Calculated properties

- RbK2PdF5 [P4/mbm], (100) surface, ending in K over 2 F, from the bulk band edges: HSE06 surface electron affinity (EA) 2.05 eV
- monoclinic Ba₂Sn₃O₈ [C2/m], (001) in-plane biaxial strain of -1.5%: PBEsol lowest ω_opt(Γ) (< 0 if imaginary) 90.57 1/cm
- tetragonal TiWSn₂ [I4/mmm]: r2SCAN density 8.83 g/cm^3, E_hull (compound itself excluded from the hull) 263 meV atom⁻¹, cohesive energy (E_coh) 4.72 eV per atom, electronic DOS g(EF) 0.68 per eV per atom
- tetragonal CoAl₂ [I4/mmm], keeping the RuAl₂ lattice: r2SCAN density of electronic states g(E) within roughly 0.2 eV on either side of the Fermi level 0.135 states/eV per atom, spin polarization ratio near the Fermi energy 59.12 %, maximum atom-resolved spin moment 1.159 μ_B
- BaCuSi2P3 [P21/m], (10-2) surface, ending in BaCu over Si2P, from the bulk band edges: HSE06 surface ionization potential 4.08 eV
- rhombohedral Ba₃Cr₂S₆ [R3̄c]: r2SCAN ω_max 330 1/cm, phonon band center 182 1/cm, Debye temperature from the mean phonon frequency 349 K, width of the widest forbidden frequency range between phonon bands 0 1/cm, ZPE 33.8 meV atom⁻¹, constant-volume specific heat capacity at 298 K 0.359 J/g·K
- monoclinic Ag₃Ni₂RhO₆ [C2/m]: r²SCAN+U volume 12.1 A^3/atom
- layered monoclinic GeS₂, As dopant on a Ge site (As(Ge)), 4e Wyckoff site, (x, y, z) = (0.34, 0.5, 0.7): r²SCAN+rVV10 with HSE06 band edges number of unpaired electrons per defect of charge +1 0.00, number of unpaired electrons per defect of charge 0 1, number of unpaired electrons per defect of charge -1 0.00
- 6H-perovskite Ba₃BiRu₂O₉: r2SCAN energy above hull (E_hull) 6 meV atom⁻¹, cohesive energy (E_coh) 5.14 eV per atom, density 7.08 g/cm^3, formation energy per atom including spin-orbit coupling -2.006 eV per atom
- tetragonal TaV₂Mo [P4/mmm]: r2SCAN calculated band gap Eg 0.00 eV
- orthorhombic WMoRuPt [Pmmm]: r2SCAN total DOS at the Fermi energy calculated with SOC 0.56 per eV per atom
- triclinic PAt₃O₄ [P1̄]: r²SCAN+rVV10 density 6.47 g/cm^3, E_hull (compound itself excluded from the hull) -80 meV atom⁻¹
- tetragonal Ta₂CuAu [P4mm]: r2SCAN DOS(EF) 0.66 per eV per atom
- YTlSeTe [P-6m2], (11-20) surface, 4.2 Å film: PBEsol surface ionization potential 5.33 eV
- monoclinic Sr₂Bi₂O₂S₃ [C2/m], T = 300 K: r2SCAN percentage ratio of third-order to harmonic forces under classical thermal sampling 19, percentage contribution of four-phonon processes to the scattering of heat-carrying phonons 13, Wigner coherence term as a percentage of total κL 15
- tetragonal Sr₂Zn₇In [P4̄m2]: r2SCAN strontium 4d density of states at the Fermi energy per eV per strontium atom 0.83, zinc 3d density of states at the Fermi energy per eV per zinc atom 0.008, indium 5s density of states at the Fermi energy per eV per indium atom 0.048, indium 5p density of states at the Fermi energy per eV per indium atom 0.54